Task: estimate the GFN1-xTB (tight binding) result for Si5C (I-4m2).
Answer: unit cell volume (Z = 2) 214.3 Å³ and volume per atom 17.86 Å³

Task: estimate the DFT (PBE) result for InAlO₃ (R3c).
Answer: cell volume V (hexagonal axes, 30 atoms) 317.2 Å³

Task: estimate the revPBE result for cotunnite-type PbBr2 (Pnma).
Answer: conventional cell volume 624.6 Å³ and number of atoms in the cell 12

Task: estimate the PBE+D3 result for Cu3BiP2Cl2 (Fmm2).
Answer: cell volume 652.2 Å³ and number of formula units Z 4

Q: What does r2SCAN meta-GGA give for La₂Pd₄CuAs₃ (P4̄m2)?
A: The volume of the unit cell (Z = 1) is 191.6 Å³.

Task: estimate the SevenNet-l3i5+D3(BJ) (machine-learned potential) result for Bi₂OS₂ (C2/m).
Answer: cell volume (Z = 4) 439.9 Å³ and volume per atom 22.00 Å³

Q: What does DFT (PBEsol) give for Pd₂CuGe (Pmmn)?
A: The unit cell volume (8 atoms) is 109.4 Å³.

Task: estimate the DFT (PBEsol) result for zircon-type HfSiO₄.
Answer: unit cell volume (Z = 4) 258.5 Å³